- c-elemental silicon, complex formed by substitutional P and substitutional Zn: DFT-r2SCAN (remark: at or just beyond a band edge in HSE06) donor level (+1/0) above Ev -0.10 eV
- tetragonal SiS2 (I-42d), S vacancy: DD-RSH-CAM transition level (+2/0) above Ev 1.60 eV, transition level (+2/0) below Ec 3.30 eV, acceptor ionization energy (0/-1) 3.87 eV, acceptor level (0/-1) below Ec 1.04 eV, double acceptor level (-1/-2) above Ev 4.11 eV, double acceptor level (-1/-2) below Ec 0.80 eV
- h-boron nitride (P63/mmc, hexagonal), complex formed by an Al atom occupying a B lattice site and a missing B atom: DFT-r2SCAN (remark: Al_B–v_B(0) has rearranged away from the named sites) acceptor ionization energy (0/-1) 2.00 eV
- KBaYSi2O7 (P21/c), O vacancy, site 4e at 0.18 0.7 0.76: DD-RSH-CAM (remark: further charges may be stable) transition level (+2/0) above Ev 4.40 eV, transition level (+2/0) below Ec 4.24 eV
- AgGaTe2 (I-42d), Si on Ga's site: DFT-HSE06 donor level (+1/0) above Ev 1.27 eV, donor ionization energy (+1/0) 0.00 eV, acceptor ionization energy (0/-1) 1.27 eV, acceptor level (0/-1) below Ec 0.00 eV
- tetragonal silicon(IV) selenide (I-42d, tetragonal), P atom occupying a Si lattice site: r2SCAN+rVV10 with HSE06 band edges (remark: further charges may be stable) donor level (+1/0) above Ev 1.71 eV, donor ionization energy (+1/0) 1.56 eV, acceptor ionization energy (0/-1) 1.85 eV, acceptor level (0/-1) below Ec 1.42 eV, transition level (-1/-3) above Ev 3.23 eV, transition level (-1/-3) below Ec 0.05 eV
- rhombohedral Mg4ZnSe5 (R3m, rhombohedral), Zn-on-Se antisite, on the 3a site, fractional coordinates 0, 0, 0.95: r2SCAN+rVV10 with HSE06 band edges (remark: further charges may be stable) transition level (+2/0) above Ev 2.04 eV, transition level (+2/0) below Ec 1.01 eV
- tetragonal Ga2TeS4 (I4/m, tetragonal), interstitial H: DD-RSH-CAM (remark: further charges may be stable) transition level (+1/-1) above Ev 1.79 eV, transition level (+1/-1) below Ec 0.99 eV
- sillimanite (Al2SiO5) (Pnma, orthorhombic), Al-on-Si antisite: r2SCAN with HSE06 band edges acceptor ionization energy (0/-1) 1.63 eV, acceptor level (0/-1) below Ec 5.44 eV
- Ag2Mo2O7 (P-1), interstitial Ag: DD-RSH-CAM (remark: further charges may be stable) donor level (+1/0) above Ev 3.25 eV, donor ionization energy (+1/0) 0.82 eV
- Cd2Sn2AsP3 (C2), Al on Sn's site: DFT-HSE06 acceptor ionization energy (0/-1) 0.02 eV, acceptor level (0/-1) below Ec 0.94 eV
- InGaZnO4 (P2/m), F on O's site next to Sn on Ga's site, an ordered alloy: PBE0 transition level (+2/0) above Ev 3.11 eV